* rhombohedral Ga₂O₃(0001) grown on orthorhombic Ca₃VN₃(010): r2SCAN+rVV10 work of separation 2.46 J/m2, minimum interfacial distance 1.94 Å, interface dipole potential 1.76 eV
* I4/mcm TlSe(100) on P-62m CaAgP(10-10): r2SCAN+rVV10 with HSE06 band edges VBO (film relative to the substrate) -0.691 eV, CBO (film relative to the substrate) -0.310 eV
* monoclinic AgZnInTe₃ [Cm], Sn substituting for In, in the growth environment that most promotes this defect: r2SCAN+rVV10 with HSE06 band edges defect formation energy with EF halfway between the VBM and CBM 0.75 eV
* orthorhombic BaSrZnGe [Amm2]: PET-OMat-S (machine-learned potential) lowest Γ-point phonon frequency excluding acoustic modes (imaginary reported as negative) 69.86 cm⁻¹